Th3GeO8 (I-42m) by HSE06 => magnetic moment per formula unit 0.00 μB